DFT results

Tl4MnPu3O12 (Im-3m) was studied in r²SCAN+U, where its nearest-neighbour Pu–O distance equals 1.97 Å, its nearest-neighbour Mn–O distance equals 2.28 Å and its nearest-neighbour Tl–O distance equals 3.01 Å.
Within r2SCAN meta-GGA, La2Mg3Co2Al (Cm) is found to have a nearest-neighbour La–Co distance of 2.24 Å, a nearest-neighbour Co–Al distance of 2.61 Å and a nearest-neighbour Mg–Co distance of 2.61 Å.
Rb4LaNp3S8 (R-3m) was studied in r²SCAN+rVV10, where its nearest-neighbour Np–S distance equals 2.84 Å, its nearest-neighbour La–S distance equals 2.89 Å and its nearest-neighbour Rb–S distance equals 3.31 Å.
Within r²SCAN+rVV10, KCrSnTe3 (P21/m) is found to have a nearest-neighbour Cr–Te distance of 2.76 Å, a nearest-neighbour Sn–Te distance of 2.88 Å and a nearest-neighbour K–Te distance of 3.39 Å.
Within r2SCAN meta-GGA, La4Zr3O12 (P-1) is found to have a nearest-neighbour Zr–O distance of 2.07 Å and a nearest-neighbour La–O distance of 2.34 Å.
Within r2SCAN meta-GGA, palladseite (Pd17Se15) is found to have a nearest-neighbour Pd–Se distance of 2.44 Å.
Within r2SCAN meta-GGA, Y2Zn7Al (P-4m2) is found to have a shortest Zn–Zn bond length of 2.40 Å, a nearest-neighbour Zn–Al distance of 2.53 Å and a nearest-neighbour Y–Zn distance of 3.13 Å.
Na3La2PaSe6 (C2/m) was studied in r²SCAN+rVV10, where its nearest-neighbour Pa–Se distance equals 2.92 Å, its nearest-neighbour Na–Se distance equals 3.00 Å and its nearest-neighbour La–Se distance equals 3.01 Å.
PtIn5 (P21/m) was studied in r2SCAN meta-GGA, where its nearest-neighbour Pt–In distance equals 2.80 Å and its shortest In–In bond length equals 2.96 Å.
Within r2SCAN meta-GGA, LaCu4Zn2 (I4/mmm) is found to have a shortest Cu–Cu bond length of 2.45 Å, a shortest Zn–Zn bond length of 2.55 Å and a nearest-neighbour La–Cu distance of 2.85 Å.
Cu3Au-type MnNi3 was studied in r2SCAN meta-GGA, where its nearest-neighbour Mn–Ni distance equals 2.51 Å.
Within r2SCAN meta-GGA, Ce2Np2S7 (Imm2) is found to have a nearest-neighbour Np–S distance of 2.72 Å and a nearest-neighbour Ce–S distance of 2.76 Å.
Within r²SCAN+U, CuMgGe2O6 (C2/c) is found to have a nearest-neighbour Ge–O distance of 1.70 Å, a nearest-neighbour Cu–O distance of 1.95 Å and a nearest-neighbour Mg–O distance of 1.99 Å.
Within r2SCAN meta-GGA, MgRhCu4 (F-43m) is found to have a shortest Cu–Cu bond length of 2.39 Å, a nearest-neighbour Mg–Cu distance of 2.80 Å and a nearest-neighbour Rh–Cu distance of 2.80 Å.
Within r²SCAN+rVV10, Au4Br3Cl (Cmm2) is found to have a nearest-neighbour Au–Cl distance of 2.36 Å and a nearest-neighbour Au–Br distance of 2.46 Å.
TaNbSb4 (Cm) was studied in r2SCAN meta-GGA, where its shortest Sb–Sb bond length equals 2.80 Å, its nearest-neighbour Ta–Sb distance equals 2.85 Å and its nearest-neighbour Nb–Sb distance equals 2.86 Å.
Within r²SCAN+rVV10, AlPoAt (P21/c) is found to have a nearest-neighbour Al–At distance of 2.63 Å and a nearest-neighbour Al–Po distance of 2.75 Å.
Within r2SCAN meta-GGA, La2Rh4PtB4 (Fmmm) is found to have a nearest-neighbour Rh–B distance of 2.13 Å, a nearest-neighbour Pt–B distance of 2.22 Å and a nearest-neighbour La–B distance of 3.04 Å.
Within r2SCAN meta-GGA, Y2C2Se (C2/c) is found to have a shortest C–C bond length of 1.31 Å, a nearest-neighbour Y–C distance of 2.30 Å and a nearest-neighbour Y–Se distance of 2.94 Å.
Within r2SCAN meta-GGA, Ca(OH)F (Pmn21) is found to have a nearest-neighbour O–H distance of 0.97 Å, a nearest-neighbour H–F distance of 1.87 Å and a nearest-neighbour Ca–F distance of 2.32 Å.
Ca2ZnF6 (P21/c) was studied in r2SCAN meta-GGA, where its nearest-neighbour Zn–F distance equals 1.97 Å and its nearest-neighbour Ca–F distance equals 2.26 Å.
La2H4Po (R-3m) was studied in r2SCAN meta-GGA, where its nearest-neighbour La–H distance equals 2.40 Å and its nearest-neighbour H–Po distance equals 3.33 Å.
CeRuSiH (P4/nmm) was studied in r2SCAN meta-GGA, where its nearest-neighbour Ru–Si distance equals 2.37 Å and its nearest-neighbour Ce–H distance equals 2.44 Å.
Within r2SCAN meta-GGA, lithium hexafluorobismuthate (R-3) is found to have a nearest-neighbour Bi–F distance of 2.00 Å and a nearest-neighbour Li–F distance of 2.01 Å.
Within r2SCAN meta-GGA, ErScS3 (Pnma) is found to have a nearest-neighbour Sc–S distance of 2.52 Å and a nearest-neighbour Er–S distance of 2.70 Å.
K3Ce3NpS8 (R-3m) was studied in r²SCAN+rVV10, where its nearest-neighbour Np–S distance equals 2.72 Å, its nearest-neighbour Ce–S distance equals 2.85 Å and its nearest-neighbour K–S distance equals 3.21 Å.
Within r²SCAN+U+rVV10, NiV2F12 (P-1) is found to have a nearest-neighbour V–F distance of 1.71 Å and a nearest-neighbour Ni–F distance of 1.98 Å.
MgAg4Sn (C2/m) was studied in r2SCAN meta-GGA, where its nearest-neighbour Mg–Ag distance equals 2.89 Å, its shortest Ag–Ag bond length equals 2.91 Å and its nearest-neighbour Ag–Sn distance equals 2.93 Å.
V3MoMn4 (Pmmm) was studied in r2SCAN meta-GGA, where its nearest-neighbour V–Mn distance equals 2.59 Å and its nearest-neighbour Mo–Mn distance equals 2.61 Å.
Within r2SCAN meta-GGA, La3Ni2Rh2Ge4 (Immm) is found to have a nearest-neighbour Ni–Ge distance of 2.39 Å, a nearest-neighbour Rh–Ge distance of 2.49 Å, a nearest-neighbour La–Ge distance of 3.12 Å and a nearest-neighbour La–Ni distance of 3.21 Å.
La12Cu10O31 (C2) was studied in r2SCAN meta-GGA, where its nearest-neighbour Cu–O distance equals 1.75 Å and its nearest-neighbour La–O distance equals 2.27 Å.
Ba2HfSe2S2 (I4/mmm) was studied in r²SCAN+rVV10, where its nearest-neighbour Hf–S distance equals 2.47 Å, its nearest-neighbour Hf–Se distance equals 2.69 Å and its nearest-neighbour Ba–Se distance equals 3.22 Å.